Computed values

DFT-r2SCAN predicts that rhombohedral Li2RhCu [R-3m] has a cell volume (hexagonal axes) of 155.4 Å³, a number of atoms in the cell of 12 and a volume per atom of 12.95 Å³. rVV10 gives monoclinic Bi2In2Te3S3 [Pm] a cell volume (10 atoms) of 299.0 Å³. DFT-PBEsol predicts that cubic Mn2CoMg [F-43m] (remark: doubtful) has a cell volume (Z = 4) of 197.9 Å³. DFT (LDA) predicts that ZrAuAl2 [P4/mmm] has a cell volume (4 atoms) of 66.90 Å³ and a volume per atom of 16.73 Å³.